Calculated properties

We ran r²SCAN+rVV10 on CoN2Se2 [C2/m] and found that its electronic DOS at the Fermi energy is 0.40 per eV per atom.
When Ti2Fe2RhPtGa2 [P-4m2] is calculated with DFT-r2SCAN, the electronic DOS at the Fermi energy is 0.27 per eV per atom.
When La2Cu3Zn6 [P-62m] is calculated with DFT-r2SCAN, the electronic DOS at the Fermi energy is 0.54 per eV per atom.
We ran r²SCAN+rVV10 on LaAuTe [P4/nmm] and found that its electronic DOS at the Fermi energy is 0.058 per eV per atom.
When Nb5Ni4P4 [I4/m] is calculated with DFT-r2SCAN, the electronic DOS at the Fermi energy is 0.41 per eV per atom.
We ran DFT-r2SCAN on HoRhSn [P-62m] and found that its electronic DOS at the Fermi energy is 0.54 per eV per atom.
We ran DFT-r2SCAN on Zr2AgAl2 [P4/mbm] and found that its electronic DOS at the Fermi energy is 0.33 per eV per atom.
We ran DFT-r2SCAN on La2RhSi3 [P6/mmm] and found that its electronic DOS at the Fermi energy is 0.35 per eV per atom.
We ran DFT-r2SCAN on Zr6Co5Ni [Immm] and found that its electronic DOS at the Fermi energy is 0.60 per eV per atom.
When ScCo3Si2 [P6/mmm] is calculated with DFT-r2SCAN, the electronic DOS at the Fermi energy is 0.41 per eV per atom.
When Y6As2P3Te [C2/m] is calculated with DFT-r2SCAN, the electronic DOS at the Fermi energy is 0.17 per eV per atom.
When Ti5CrRu4 [P4/mmm] is calculated with DFT-r2SCAN, the electronic DOS at the Fermi energy is 0.44 per eV per atom.